Within r2SCAN+rVV10, C7H7N2O8Pr (P-1, #2) is found to have a nearest-neighbour bond length d(O–H) of 0.98 Å, a nearest-neighbour bond length d(C–H) of 1.08 Å, a nearest-neighbour bond length d(C–O) of 1.24 Å, a nearest-neighbour bond length d(C–N) of 1.33 Å and a nearest-neighbour bond length d(Pr–O) of 2.48 Å.
Within r2SCANh, AcScTeO6 (P312) (+1% uniaxial strain along [0001]) is found to have a calculated VBM–CBM gap of 4.6 eV.